First-principles data

H in an interstitial position (H(i)) in tantalum(V) oxide [Cm] was studied in r²SCAN with HSE06 band edges (remark: further charges may be stable), where its trap level Et − Ev (+/−) equals 3.64 eV and its trap depth Ec − Et (+/−) equals 1.00 eV.
Within r²SCAN with HSE06 band edges, H in an interstitial position (H(i)) in Cu2WO4 [P-1] is found to have a trap level Et − Ev (+/0) of 1.44 eV, a trap depth Ec − Et (+/0) of 0.90 eV, a trap level Et − Ev (0/−) of 1.61 eV and a trap depth Ec − Et (0/−) of 0.73 eV.
Within r²SCAN with HSE06 band edges, a Hf monovacancy (V(Hf)) in ordered Hf0.5Zr0.5O2 [P-1] (remark: further charges may be stable) is found to have a trap level Et − Ev (0/3−) of 1.83 eV, a trap depth Ec − Et (0/3−) of 3.55 eV, a trap level Et − Ev (3−/4−) of 1.99 eV and a trap depth Ec − Et (3−/4−) of 3.39 eV.
Within HSE06, Ag vacancy in AgCu2PS4 [I-42m] is found to have a trap level Et − Ev (0/−) of 0.10 eV and a trap depth Ec − Et (0/−) of 2.43 eV.
A Se monovacancy (V(Se)) in SbSe2 [C2/m] (Wyckoff 4i, at 0.39 0 0.93 in direct coordinates) was studied in r²SCAN+rVV10 with HSE06 band edges (remark: further charges may be stable), where its trap level Et − Ev (0/2−) equals 1.03 eV and its trap depth Ec − Et (0/2−) equals 0.18 eV.
Within HSE06, antisite Te on the Sc sublattice (Te(Sc)) in ScVTe2O8 [P2_1/c] is found to have a trap level Et − Ev (3+/+) of 1.64 eV, a trap depth Ec − Et (3+/+) of 2.35 eV, a trap level Et − Ev (+/0) of 2.61 eV and a trap depth Ec − Et (+/0) of 1.38 eV.
H in an interstitial position (H(i)) in ZnIn2Se2S2 [P1] was studied in r²SCAN+rVV10 with HSE06 band edges, where its trap level Et − Ev (+/−) equals 1.91 eV and its trap depth Ec − Et (+/−) equals 0.27 eV.
Within r²SCAN with HSE06 band edges, Zn incorporated on the Y sublattice (Zn(Y)) in bixbyite yttrium(III) oxide (on the 24d position, fractional coordinates 0.28, 0, 0.25) is found to have a trap level Et − Ev (0/−) of 1.43 eV and a trap depth Ec − Et (0/−) of 4.22 eV.
Li incorporated on the Mg sublattice (Li(Mg)) in spinel magnesium orthosilicate was studied in HSE06 (remark: further charges may be stable), where its trap level Et − Ev (0/−) equals 0.99 eV and its trap depth Ec − Et (0/−) equals 5.99 eV.
Within HSE06, B on Ga's site next to Li on Ga's site in wurtzite GaN [P63mc] is found to have a trap level Et − Ev (0/−) of 0.70 eV, a trap depth Ec − Et (0/−) of 2.49 eV, a trap level Et − Ev (−/2−) of 1.40 eV and a trap depth Ec − Et (−/2−) of 1.80 eV.
Within r²SCAN with HSE06 band edges, Si vacancy in LiSi2N3 [Cmc21] is found to have a trap level Et − Ev (3−/4−) of 4.07 eV and a trap depth Ec − Et (3−/4−) of 2.43 eV.
A Cu monovacancy (V(Cu)) in wurtzite-stannite Cu2HgGeS4 [Pmn2_1] was studied in r²SCAN with HSE06 band edges, where its trap level Et − Ev (0/−) equals 0.05 eV and its trap depth Ec − Et (0/−) equals 1.13 eV.
Within HSE06, F incorporated on the S sublattice (F(S)) in LaSbS2Br2 [P2_1/c] (4e Wyckoff site, (x, y, z) = (0.16, 0.07, 0.81)) is found to have a trap level Et − Ev (+/0) of 1.66 eV and a trap depth Ec − Et (+/0) of 1.33 eV.
F incorporated on the Te sublattice (F(Te)) in Cu2CdSiTe2Se2 [Fmm2] was studied in HSE06 (remark: further charges may be stable), where its trap level Et − Ev (+/−) equals 1.16 eV and its trap depth Ec − Et (+/−) equals 0.02 eV.
Within r²SCAN with HSE06 band edges, F incorporated on the O sublattice (F(O)) in calcium-ferrite-type CaCo2O4 (4c (0.3, 0.25, 0.85)) (remark: further charges may be stable) is found to have a trap level Et − Ev (+/0) of 1.91 eV and a trap depth Ec − Et (+/0) of 1.64 eV.
Within r²SCAN with HSE06 band edges, F incorporated on the O sublattice (F(O)) in rhodium sesquioxide(II) (4c (0, 0.55, 0.25)) is found to have a trap level Et − Ev (+/0) of 2.48 eV and a trap depth Ec − Et (+/0) of 0.06 eV.
Within r²SCAN, As on Ge's site next to Sb on Ge's site in diamond-cubic Ge [Fd-3m] is found to have a trap level Et − Ev (2+/0) of 0.28 eV.
F incorporated on the S sublattice (F(S)) in ordered ZnSe0.8S0.2 [R3m] was studied in HSE06, where its trap level Et − Ev (+/−) equals 2.08 eV and its trap depth Ec − Et (+/−) equals 0.38 eV.
Within r²SCAN, Si on Al's site next to Si on Al's site in wurtzite AlN [P63mc] is found to have a trap level Et − Ev (2+/0) of 4.24 eV.
H in an interstitial position (H(i)) in Sr2YAlTe5 [Cmc2_1] was studied in HSE06, where its trap level Et − Ev (+/−) equals 0.82 eV and its trap depth Ec − Et (+/−) equals 0.94 eV.
A pair made of N incorporated on the O sublattice and As incorporated on the Ge sublattice (N(O)–As(Ge)) in argutite (germanium oxide) was studied in r²SCAN (remark: As_Ge–N_O(+6) may not be converged; As_Ge–N_O(+4) has rearranged away from the named sites; As_Ge–N_O(+4) may not be converged; the host may rearrange around As_Ge–N_O(+6)), where its trap level Et − Ev (6+/4+) equals -0.84 eV.
Al incorporated on the Ge sublattice (Al(Ge)) in strontium orthogermanate [Fddd] was studied in r²SCAN with HSE06 band edges, where its trap level Et − Ev (0/−) equals 1.97 eV and its trap depth Ec − Et (0/−) equals 3.26 eV.
N on O's site in ScIn(BO3)2 [R-3] was studied in HSE06 (remark: further charges may be stable), where its trap level Et − Ev (0/−) equals 2.81 eV and its trap depth Ec − Et (0/−) equals 3.17 eV.
Within r²SCAN with HSE06 band edges, antisite Ge on the In sublattice (Ge(In)) in In2GeS4 [Pnma] (4c (0.12, 0.25, 0.64)) (remark: further charges may be stable) is found to have a trap level Et − Ev (+/−) of 0.80 eV and a trap depth Ec − Et (+/−) of 0.50 eV.
Interstitial F in α-CaAlF5 [C2/c] was studied in r²SCAN with HSE06 band edges, where its trap level Et − Ev (+/0) equals 0.88 eV, its trap depth Ec − Et (+/0) equals 8.75 eV, its trap level Et − Ev (0/−) equals 3.06 eV and its trap depth Ec − Et (0/−) equals 6.58 eV.
Within DD-RSH-CAM, S on O's site in LiTlHPO3 [C2] (site 4c at 0.15 0.56 0.59) is found to have a trap level Et − Ev (+/0) of 1.62 eV and a trap depth Ec − Et (+/0) of 4.73 eV.
Within HSE06, interstitial Se in Zn4Se3S [R3m] is found to have a trap level Et − Ev (+/0) of 0.35 eV and a trap depth Ec − Et (+/0) of 2.13 eV.
Within r²SCAN+rVV10 with HSE06 band edges, F on S's site in β-GaS [P63/mmc] is found to have a trap level Et − Ev (+/0) of 1.21 eV, a trap depth Ec − Et (+/0) of 1.19 eV, a trap level Et − Ev (0/−) of 1.30 eV and a trap depth Ec − Et (0/−) of 1.10 eV.
Within r²SCAN, Ti on Mg's site in amorphous CaMgSi2O6 (mean over sites) (remark: the same calculation in HSE06 failed its lab check; a learned potential made the glass) is found to have a trap level Et − Ev (2+/+) of 2.07 eV, a trap level Et − Ev (+/0) of 3.61 eV and a trap level Et − Ev (0/−) of 4.24 eV.
A H monovacancy (V(H)) in magnesium chloride diammoniate [C2/m] (Wyckoff position 8j (0.19, 0.4, 0.86)) was studied in DD-RSH-CAM (remark: The perfect crystal gains by a distortion that a defect or a carrier set off in another calculation, so it is probably unstable at 0 K, and these numbers are for the undistorted form), where its trap level Et − Ev (+/0) equals 2.64 eV, its trap depth Ec − Et (+/0) equals 6.03 eV, its trap level Et − Ev (0/−) equals 4.99 eV and its trap depth Ec − Et (0/−) equals 3.68 eV.
F on O's site in Ba2SrO3 [Immm] (site 4j at 0.5 0 0.15) was studied in r²SCAN with HSE06 band edges (remark: further charges may be stable), where its trap level Et − Ev (+/0) equals 3.54 eV and its trap depth Ec − Et (+/0) equals 0.00 eV.
Ge incorporated on the Sb sublattice (Ge(Sb)) in barium hexafluoroantimonate [P-1] was studied in HSE06 (remark: further charges may be stable), where its trap level Et − Ev (0/−) equals 2.43 eV and its trap depth Ec − Et (0/−) equals 4.96 eV.